Within r²SCAN+SOC, electron transport in AgTeO3 (space group P21/m) is found to have a Seebeck coefficient α for a doping density of 1e+18/cm³ at 300 K of -583 uV/K, a Seebeck coefficient α for a doping density of 1e+19/cm³ at 300 K of -385 uV/K, a Seebeck coefficient α for a doping density of 1e+20/cm³ at 300 K of -190 uV/K and a Seebeck coefficient α for a doping density of 1e+21/cm³ at 300 K of -46 uV/K.
Within HSE06+SOC, electrons in CaIn2P2 (space group R-3m) is found to have a Seebeck coefficient α for a doping density of 1e+20/cm³ at 300 K of -91 uV/K and a Seebeck coefficient α for a doping density of 1e+21/cm³ at 300 K of -47 uV/K.
Hole-type charge carriers in CuAlSeS (space group Cc) was studied in r²SCAN+SOC, where its Seebeck coefficient α for a doping density of 1e+18/cm³ at 300 K equals 511 uV/K, its Seebeck coefficient α for a doping density of 1e+19/cm³ at 300 K equals 317 uV/K, its Seebeck coefficient α for a doping density of 1e+20/cm³ at 300 K equals 151 uV/K and its Seebeck coefficient α for a doping density of 1e+21/cm³ at 300 K equals 72 uV/K.
Within r²SCAN+SOC, electron transport in ordered Hf0.5Zr0.5O2 (space group P-4m2) is found to have a Seebeck coefficient α for a doping density of 1e+18/cm³ at 300 K of -506 uV/K, a Seebeck coefficient α for a doping density of 1e+19/cm³ at 300 K of -311 uV/K, a Seebeck coefficient α for a doping density of 1e+20/cm³ at 300 K of -138 uV/K and a Seebeck coefficient α for a doping density of 1e+21/cm³ at 300 K of -83 uV/K.
Electrons in YCu2ScO4 (space group P-3m1) was studied in HSE06+SOC, where its Seebeck coefficient α for a doping density of 1e+18/cm³ at 300 K equals -581 uV/K, its Seebeck coefficient α for a doping density of 1e+19/cm³ at 300 K equals -384 uV/K, its Seebeck coefficient α for a doping density of 1e+20/cm³ at 300 K equals -195 uV/K and its Seebeck coefficient α for a doping density of 1e+21/cm³ at 300 K equals -56 uV/K.
Within r²SCAN+SOC, hole-type charge carriers in Sr2LaTa3O11 (space group Immm) is found to have a Seebeck coefficient α for a doping density of 1e+18/cm³ at 300 K of 641 uV/K, a Seebeck coefficient α for a doping density of 1e+19/cm³ at 300 K of 443 uV/K, a Seebeck coefficient α for a doping density of 1e+20/cm³ at 300 K of 250 uV/K and a Seebeck coefficient α for a doping density of 1e+21/cm³ at 300 K of 88 uV/K.
Electron transport in HgP2 (space group Pna21) was studied in r²SCAN+SOC, where its Seebeck coefficient α for a doping density of 1e+18/cm³ at 300 K equals -548 uV/K, its Seebeck coefficient α for a doping density of 1e+19/cm³ at 300 K equals -354 uV/K, its Seebeck coefficient α for a doping density of 1e+20/cm³ at 300 K equals -181 uV/K and its Seebeck coefficient α for a doping density of 1e+21/cm³ at 300 K equals -60 uV/K.
Within r²SCAN+SOC, electron transport in Cu2HgGeTe2Se2 (space group C2) (remark: The undoped crystal's own electrons and holes change the coefficient by 10 μV/K or more up to 10¹⁹ per cm³ at 300 K, up to 10¹⁹ at 600 K and up to 10²⁰ at 900 K, and the second set's often at heavier doping and lower temperature too. Those values hang on the overlap, and on giving electrons and holes the same relaxation time. r2SCAN can close a real gap. HSE06 gives these bands a gap of 0.34 eV) is found to have a Seebeck coefficient α for a doping density of 1e+18/cm³ at 300 K of -65 uV/K, a Seebeck coefficient α for a doping density of 1e+19/cm³ at 300 K of -102 uV/K and a Seebeck coefficient α for a doping density of 1e+20/cm³ at 300 K of -51 uV/K.
Electrons in La3AgGeS7 (space group P63) was studied in HSE06+SOC, where its Seebeck coefficient α for a doping density of 1e+18/cm³ at 300 K equals -546 uV/K, its Seebeck coefficient α for a doping density of 1e+19/cm³ at 300 K equals -348 uV/K, its Seebeck coefficient α for a doping density of 1e+20/cm³ at 300 K equals -160 uV/K and its Seebeck coefficient α for a doping density of 1e+21/cm³ at 300 K equals -24 uV/K.
Holes in Zn2Sn2SbAs3 (space group C2) was studied in r²SCAN+SOC (remark: The undoped crystal's own electrons and holes change the coefficient by 10 μV/K or more up to 10¹⁸ per cm³ at 300 K, up to 10¹⁹ at 600 K and up to 10¹⁹ at 900 K, and the second set's often at heavier doping and lower temperature too. Those values, of which some even have their sign reversed, hang on the gap, and on giving electrons and holes the same relaxation time. r2SCAN usually makes a gap too narrow. HSE06 gives these bands a gap of 0.46 eV), where its Seebeck coefficient α for a doping density of 1e+18/cm³ at 300 K equals 284 uV/K, its Seebeck coefficient α for a doping density of 1e+19/cm³ at 300 K equals 182 uV/K, its Seebeck coefficient α for a doping density of 1e+20/cm³ at 300 K equals 84 uV/K and its Seebeck coefficient α for a doping density of 1e+21/cm³ at 300 K equals 34 uV/K.
Electron transport in C6H3Li2N3O7 (space group P21) was studied in r²SCAN+SOC, where its Seebeck coefficient α for a doping density of 1e+18/cm³ at 300 K equals -683 uV/K, its Seebeck coefficient α for a doping density of 1e+19/cm³ at 300 K equals -485 uV/K, its Seebeck coefficient α for a doping density of 1e+20/cm³ at 300 K equals -287 uV/K and its Seebeck coefficient α for a doping density of 1e+21/cm³ at 300 K equals -100 uV/K.
Within r²SCAN+SOC, electrons in YbGa2 (space group P63/mmc) (remark: The undoped crystal's own electrons and holes change the coefficient by 10 μV/K or more up to 10²¹ per cm³ at 300 K, up to 10²¹ at 600 K and up to 10²¹ at 900 K, and the second set's often at heavier doping and lower temperature too. Those values hang on the overlap, and on giving electrons and holes the same relaxation time. r2SCAN can close a real gap) is found to have a Seebeck coefficient α for a doping density of 1e+18/cm³ at 300 K of -59 uV/K, a Seebeck coefficient α for a doping density of 1e+19/cm³ at 300 K of -59 uV/K, a Seebeck coefficient α for a doping density of 1e+20/cm³ at 300 K of -58 uV/K and a Seebeck coefficient α for a doping density of 1e+21/cm³ at 300 K of -48 uV/K.